Calculated properties

Crystal & Space group & Method & Result \\
\hline
ordered MgTe0.25Se0.75 & P-43m & r²SCAN+rVV10 & cell volume V (8 atoms) 222.1 Å³; volume per atom 27.76 Å³ \\
ordered Sn0.3Si0.7 & Imm2 & PET-MAD-S 1.6 (machine-learned potential) & cell volume V (20 atoms) 482.9 Å³ \\
MgZn4HgO6 & C2 & DFT (PBEsol) & cell volume V (24 atoms) 250.8 Å³ \\
Pd3NiGe4 & Pm & PET-OMat-S (machine-learned potential) & cell volume V 127.3 Å³; number of atoms in the cell 8 \\
InBP2 & P3m1 & MACE-MPA-0 (machine-learned potential) & cell volume V 73.16 Å³; number of atoms in the cell 4; volume per atom 18.29 Å³ \\
tetragonal perovskite potassium niobium oxide & - & DFT (PBEsol) & cell volume V (5 atoms) 64.08 Å³ \\
Si4Ge3C & P-43m & PET-OMAD-S (machine-learned potential) & cell volume V (8 atoms) 143.2 Å³ \\
TaVC2 & P63mc & PET-MAD-S 1.6 (machine-learned potential) & cell volume V 97.08 Å³; number of atoms in the cell 8 \\
InGeBi & Cm & SOGGA11 & cell volume V (Z = 2) 153.7 Å³; volume per atom 25.62 Å³ \\
CrMn2GaN & P4/mmm & PET-OMat-S (machine-learned potential) & cell volume V (Z = 2) 109.9 Å³ \\
La2CoRhSi6 & Amm2 & DFT (PBEsol) & cell volume V (Z = 2) 339.6 Å³ \\
Ba2PdCuP2 & P-6m2 & PET-OMat-S (machine-learned potential) & cell volume V (6 atoms) 145.9 Å³; volume per atom 24.32 Å³ \\
ordered PtIn1.5Ga0.5 & P-4m2 & DFT (PBE) & cell volume V (6 atoms) 128.8 Å³; volume per atom 21.46 Å³ \\
Rb2CdSn2S4 & Iba2 & DFT (r2SCAN) & cell volume V 1133 Å³; number of atoms in the cell 36 \\
ThSiO4 & I41/amd & hybrid DFT (HSE06) & cell volume V (24 atoms) 321.8 Å³ \\
BaCu2O4 & I41/a & MACE-MPA-0 (machine-learned potential) & cell volume V (28 atoms) 390.3 Å³ \\
niobyl phosphate & P4/n & r²SCAN+rVV10 & cell volume V 164.9 Å³; number of formula units Z 2 \\
YThH4 & P4/mmm & DFT (r2SCAN) & cell volume V 76.26 Å³; number of atoms in the cell 6; volume per atom 12.71 Å³ \\
BeTe & F-43m & PET-MAD-S 1.6 (machine-learned potential) & cell volume V 181.3 Å³; number of atoms in the cell 8 \\
inverse spinel dizinc stannate & Imma & DFT (r2SCAN) & cell volume V (28 atoms) 325.1 Å³ \\
Pb3CdSTe3 & R3m & hybrid DFT (HSE06) & cell volume V (hexagonal axes) 737.2 Å³; number of formula units Z 3 \\
MnPd2Ga & I4/mmm & DFT (r2SCAN) & cell volume V 116.3 Å³; number of formula units Z 2; volume per atom 14.54 Å³ \\
Cu2ZnSiS2Se2 & Fmm2 & hybrid DFT (HSE06) & cell volume V 634.6 Å³; number of atoms in the cell 32 \\
NaSr4O4F & I4/m & DFT (PBEsol) & cell volume V 328.2 Å³; number of atoms in the cell 20; volume per atom 16.41 Å³ \\
Li3LuBi2 & I-42d & DFT (r2SCAN) & cell volume V 649.4 Å³; number of formula units Z 4 \\
BaMgIn2 & Fm-3m & hybrid DFT (HSE06) & cell volume V (Z = 4) 481.8 Å³; volume per atom 30.12 Å³ \\
Hg2Zn2SSe3 & Pm & SevenNet-l3i5 (machine-learned potential) & cell volume V 209.7 Å³; number of formula units Z 1 \\
Tl3VSe3S & R3m & DFT (PBEsol) & cell volume V (hexagonal axes) 658.0 Å³; number of atoms in the cell 24 \\
Ti2Fe4SnC & P4/mmm & PET-OMat-S (machine-learned potential) & cell volume V (Z = 1) 95.12 Å³; volume per atom 11.89 Å³ \\
Y3GeTe2 & C2/m & DFT (PBEsol) & cell volume V 649.6 Å³; number of formula units Z 4 \\
MnFeNi6 & Fm-3m & MEAM (force field) & cell volume V (32 atoms) 360.7 Å³ \\
nickel(II) bromate & Pa-3 & r²SCAN+U & cell volume V (Z = 4) 533.2 Å³ \\